Q: What does DFT-HSE06 give for a (101)-oriented Zr5AlPb2 surface [I4/mcm] (9.9 Å film)?
A: The work function is 3.58 eV.

Task: estimate the r2SCAN+SOC result for a (001)-oriented scandium monogermanide surface [Pnma] (8.1 Å film).
Answer: work function 3.84 eV

Task: estimate the DFT-PBEsol result for a (01-13)-oriented HfNb3C4 surface [P-3m1].
Answer: work function 3.81 eV

Task: estimate the r2SCAN+D4 result for the (001) surface of In2BiTe [Cmcm] (6.1 Å film).
Answer: work function 4.59 eV